DFT results

crystal; space group; case; theory; remark; result
Ba2ZnCoO2Te2; P3m1; -; r²SCAN+rVV10; -; "mean Bader charge on barium atoms 1.49 e; mean Bader charge on zinc atoms 0.78 e; mean Bader charge on cobalt atoms 0.74 e; mean Bader charge on oxygen atoms -1.35 e; mean Bader charge on tellurium atoms -0.91 e"
IrFe3N; Pm-3m; -; hybrid DFT (HSE06); -; net magnetization 2.00 μB/atom
NiIr2; Immm; -; DFT (r2SCAN); -; "Ni-projected mean phonon frequency 200 cm-1; Ir-projected mean phonon frequency 146 cm-1"
AgTl2Br3Cl; Amm2; -; r²SCAN+rVV10; -; formation energy from the elements -0.72 eV atom⁻¹
In8Te2Se3S3; Cm; sheet, 2 layers; rVV10; -; energy of cleavage 0.34 J/m2
CaMg2CrN4; Pmn21; -; DFT (r2SCAN); -; "largest electro-optic tensor element rij 1.83 pm/V; largest product of the cubed refractive index and the Pockels coefficient 23.4 pm/V; highest n³r normalized by the relative permittivity in the field direction 1.81 pm/V"
germanium(II) fluoride (GeF2); P212121; (001) surface, F-terminated, with Ge beneath; r²SCAN+rVV10; -; surface energy 0.28 J/m2
Rh5ZrMg4; P4/mmm; -; DFT (r2SCAN); -; formation energy from the elements -0.61 eV atom⁻¹
chalcopyrite CuBSe2(101) slab; -; Se-terminated, with B beneath, from the bulk band edges; hybrid DFT (HSE06); -; valence band maximum below the vacuum level 5.66 eV
Pb(111) on PbWO4(101) (scheelite type); -; -; r²SCAN+rVV10; this method failed a lab check: a work of adhesion's change between two substrates; "W_sep 0.350 J/m2; Wad (capped at 2γ_metal) 0.346 J/m2; Young contact angle θY 105 degrees"
C6H4N2S2; P21/c; -; r²SCAN+rVV10; -; "EFG tensor eigenvalue Vzz for N -8.44 ×10²¹ V/m²; asymmetry parameter η of the N EFG tensor 0.16; absolute value of eQV_zz/h at the nitrogen nucleus 4.17 MHz; highest pure quadrupole resonance frequency of nitrogen 3.29 MHz; EFG tensor eigenvalue Vzz for S 15.5 ×10²¹ V/m²; asymmetry parameter η of the S EFG tensor 0.47"
Ca3PN; Pm-3m; holes; r²SCAN+SOC; -; "maximum S²σ/τ at 300 K 7.0 ×10¹⁰ W/(m K² s); maximum S²σ/τ at 600 K 19 ×10¹⁰ W/(m K² s); maximum S²σ/τ at 900 K 34 ×10¹⁰ W/(m K² s)"
Mo4Nb5Ti2; C2/m; -; DFT (r2SCAN); -; "Ti 3d contribution to N(EF) in states per eV per Ti atom 1.13; Nb 4d contribution to N(EF) in states per eV per Nb atom 0.85; Mo 4d contribution to N(EF) in states per eV per Mo atom 0.88"
NbFeRbSe3; P21/m; -; DFT (r2SCAN); -; "electron m* (∥ b) 0.38 m_0; me*[001] 2.3 m_0"
BaGeB2Se6; P1; -; DFT (r2SCAN); -; "Kurtz–Perry effective second-harmonic generation coefficient dKP 31.5 pm/V; d_max for E(2ω) ∥ E(ω) 52.4 pm/V; Miller δ 0.161 pm/V"
AgCo2Sc6; Immm; -; DFT (r2SCAN); -; "mean Bader charge on scandium atoms 1.17 e; mean Bader charge on cobalt atoms -2.31 e; mean Bader charge on silver atoms -2.40 e"
Cu2Ca3O4Cl2; I4/mmm; -; DFT (r2SCAN); -; net magnetization 0.00 μB/atom
C15b Laves phase SnCu4Mg(110) slab; -; terminated by 2 Cu, with MgCu2Sn beneath; DFT (r2SCAN); -; electron work function 4.11 eV
BaIr2O6; P-31m; -; hybrid DFT (HSE06); doubtful: it includes the strain energy of another functional's geometry; formation energy from the elements -1.19 eV atom⁻¹
vanadium(IV) oxyfluoride (VOF2); P2; -; r²SCAN+U; -; valence-band hole effective mass at an angle of 15° to a 47 m_0
LiMg4Os2H13; P63/mmc; Mg vacancy, site 4e at 0 0 0.15; r²SCAN with HSE06 band edges; further charges may be stable; "ZPL of the conduction-band-to-defect transition (initial charge state +2) 2.73 eV; relaxation energy E_rel (electron capture, initial charge +2) 1.70 eV; avg. phonon energy (e⁻ capture at q = +2) 65 meV; classical barrier height Eb for radiationless electron capture at defect charge +2 0.16 eV; luminescence band maximum for radiative capture of an electron by the defect with charge +2 1.03 eV; FWHM at 300 K of the luminescence from electron capture by a centre of charge +2 0.85 eV"
rutile SnO2; P42/mnm; N on O's site next to Sb on Sn's site; PBE0; -; "E_bind for N_O⁰ + Sb_Sn⁺ -> (N_O–Sb_Sn)⁺ (> 0 is attractive) 0.09 eV; E_bind for N_O⁻ + Sb_Sn⁺ -> (N_O–Sb_Sn)⁰ (> 0 is attractive) 0.82 eV"
TiZrCS; P63mc; -; DFT (r2SCAN); -; "absolute value of eQV_zz/h at the sulfur nucleus 4.06 MHz; highest pure quadrupole resonance frequency of sulfur 2.03 MHz"
TaTi4Hf; C2/m; -; DFT (r2SCAN); -; "absolute value of eQV_zz/h at the tantalum nucleus 1043 MHz; highest pure quadrupole resonance frequency of tantalum 223 MHz"